Simulation summary

Sc₃ZnAl₇Ge (space group I4/mmm, no. 139) by DFT (r2SCAN) => net spin moment 0.00 μB per atom
ordered Ba₀.₅Sr₂.₅Ga₂ (space group C2/m, no. 12) by DFT (r2SCAN) => net spin moment 0.07 μB per atom
GaMo₄O₆ (space group P4/mbm, no. 127) by DFT (r2SCAN) => net spin moment 0.00 μB per atom
CsY₃Te₄ (space group R3̄m, no. 166) by DFT (PBEsol) => net spin moment 0.00 μB per atom
Rb₄U₃O₁₀ (space group Cmmm, no. 65) by r2SCAN+U => net spin moment 0.06 μB per atom
BaAg₂MnSe₄ (space group I222, no. 23) by MS1 => net spin moment 0.41 μB per atom
B20-type MnGe by rMS-RPBEl => net spin moment 1.03 μB per atom; vs experiment: saturation moment per atom 0.95 μB (B20, in a saturating field, 5 K, approximate; field-induced technical saturation above about 13 T, helimagnet, magnetization curves)
monoclinic FeAsO4 (space group P21/c) by DFT (r2SCAN) => net spin moment 0.00 μB per atom